Calculated properties

Crystal & Space group & Functional & Result \\
\hline
trigonal BaScIrO6 & P312, trigonal & DFT-r2SCAN & cell volume (9 atoms) 141.1 Å³ \\
orthorhombic RuNi2 & Amm2, orthorhombic & DFT (LDA) & unit-cell volume (Z = 4) 134.5 Å³ \\
trigonal Sn3Se4Te2 & P3m1, trigonal & rVV10 & conventional cell volume (Z = 1) 260.5 Å³ \\
Ca2Li4Zn3Ga & P-4m2 & DFT-r2SCAN & unit cell volume (10 atoms) 204.9 Å³ \\
trigonal titanium dioxide & P3_221, trigonal & DFT-PBEsol & conventional cell volume (Z = 3) 177.2 Å³ \\
tetragonal Zr2GeSiSe2 & P-4m2, tetragonal & DFT-PBEsol & unit cell volume 109.7 Å³; number of formula units Z 1 \\
monoclinic Sc2TaNbO8 & Cm, monoclinic & DFT-r2SCAN & unit cell volume 330.3 Å³; number of formula units Z 2 \\
MgZn7S6O2 & P3m1 & SevenNet-l3i5 (machine-learned potential) & unit cell volume 291.4 Å³; number of formula units Z 1 \\
orthorhombic Ti3Mn & Immm, orthorhombic & DFT-r2SCAN & volume of the unit cell 121.2 Å³; number of atoms in the cell 8 \\
tetragonal Li4Rh2PbAs & I-42d, tetragonal & DFT-PBE & unit cell volume (Z = 4) 475.2 Å³ \\
monoclinic Dy6MgSc2HfS14 & Pm, monoclinic & r²SCAN+rVV10 & unit cell volume 501.8 Å³; number of atoms in the cell 24; volume per atom 20.91 Å³ \\
rhombohedral SrZn3 & R-3m, rhombohedral & BEEF-vdW & unit cell volume (hexagonal axes) 285.5 Å³; number of formula units Z 3 \\